First-principles data

At the r²SCAN level, AgZnAl in #44 shows a ħω_p (intraband, unscreened) of 7.77 eV, a minimum principal-axis bare plasma energy ħω_p,min of 5.19 eV, a lowest plasmon energy ħω_pl of 12.47 eV, a −Re(ε)/Im(ε) at a wavelength of 633 nm of 1.0, a solar absorptance α_s (opaque) of 22 % and a luminous transmittance T_lum for a 10 nm thin film of 19 %.

According to r²SCAN, CaYPdGa in #38 has a ħω_p (intraband, unscreened) of 3.57 eV, a minimum principal-axis bare plasma energy ħω_p,min of 3.16 eV, a lowest plasmon energy ħω_pl of 11.82 eV, a −Re(ε)/Im(ε) at a wavelength of 633 nm of 0.57, a solar absorptance α_s (opaque) of 38 % and a luminous transmittance T_lum for a 10 nm thin film of 34 %.

According to r²SCAN, Ta2Pt9In in #123 has a ħω_p (intraband, unscreened) of 2.33 eV, a minimum principal-axis bare plasma energy ħω_p,min of 1.82 eV, a solar absorptance α_s (opaque) of 43 %, a luminous transmittance T_lum for a 10 nm thin film of 12 %, a bandwidth of hyperbolic dispersion of 0.00 eV and an interband ε_2 averaged over 800–2500 nm of 29.

At the r²SCAN level, Ti4CoZn in #123 shows a ħω_p (intraband, unscreened) of 3.19 eV, a minimum principal-axis bare plasma energy ħω_p,min of 1.65 eV, a lowest plasmon energy ħω_pl of 16.20 eV, a solar absorptance α_s (opaque) of 42 %, a luminous transmittance T_lum for a 10 nm thin film of 18 % and a bandwidth of hyperbolic dispersion of 0.00 eV.

According to r²SCAN, LiSc2Ir in Fm-3m has a ħω_p (intraband, unscreened) of 4.01 eV, a lowest plasmon energy ħω_pl of 11.32 eV, a solar absorptance α_s (opaque) of 52 %, a luminous transmittance T_lum for a 10 nm thin film of 34 % and an interband ε_2 averaged over 800–2500 nm of 19.

According to r²SCAN, Ca3Ag7Ga4 in #12 has a ħω_p (intraband, unscreened) of 4.27 eV, a minimum principal-axis bare plasma energy ħω_p,min of 3.69 eV, a lowest plasmon energy ħω_pl of 10.70 eV, a −Re(ε)/Im(ε) at a wavelength of 633 nm of 0.87, a solar absorptance α_s (opaque) of 29 % and a luminous transmittance T_lum for a 10 nm thin film of 30 %.

According to r²SCAN, C15 LaRh2 in Fd-3m has a ħω_p (intraband, unscreened) of 3.65 eV, a lowest plasmon energy ħω_pl of 10.17 eV, a −Re(ε)/Im(ε) at a wavelength of 633 nm of 0.46, a solar absorptance α_s (opaque) of 37 %, a luminous transmittance T_lum for a 10 nm thin film of 22 % and an interband ε_2 averaged over 800–2500 nm of 53.

According to r2SCAN+rVV10, CuGe2Se4 in #111 has a ħω_p (intraband, unscreened) of 3.41 eV, a minimum principal-axis bare plasma energy ħω_p,min of 2.57 eV, a lowest plasmon energy ħω_pl of 1.07 eV, a width of the transparent region above the plasmon frequency of 0.00 eV, a solar absorptance α_s (opaque) of 67 % and a luminous transmittance T_lum for a 10 nm thin film of 57 %.

At the r²SCAN level, NbW5Mo2 in #139 shows a ħω_p (intraband, unscreened) of 7.33 eV, a lowest plasmon energy ħω_pl of 15.37 eV, a solar absorptance α_s (opaque) of 36 %, a luminous transmittance T_lum for a 10 nm thin film of 17 %, a bandwidth of hyperbolic dispersion of 0.00 eV and an interband ε_2 averaged over 800–2500 nm of 27.

According to r²SCAN, Ca2CuAu7 in #115 has a ħω_p (intraband, unscreened) of 4.82 eV, a minimum principal-axis bare plasma energy ħω_p,min of 4.23 eV, a lowest plasmon energy ħω_pl of 9.97 eV, a −Re(ε)/Im(ε) at a wavelength of 633 nm of 0.41, a solar absorptance α_s (opaque) of 38 % and a luminous transmittance T_lum for a 10 nm thin film of 39 %.

According to r²SCAN, YSn in #62 has a ħω_p (intraband, unscreened) of 3.41 eV, a minimum principal-axis bare plasma energy ħω_p,min of 1.89 eV, a lowest plasmon energy ħω_pl of 13.63 eV, a solar absorptance α_s (opaque) of 51 %, a luminous transmittance T_lum for a 10 nm thin film of 28 % and a bandwidth of hyperbolic dispersion of 0.26 eV.

According to r²SCAN, Nb6WIn in #200 has a ħω_p (intraband, unscreened) of 3.25 eV, a lowest plasmon energy ħω_pl of 20.34 eV, a −Re(ε)/Im(ε) at a wavelength of 633 nm of 0.20, a solar absorptance α_s (opaque) of 33 %, a luminous transmittance T_lum for a 10 nm thin film of 16 % and an interband ε_2 averaged over 800–2500 nm of 73.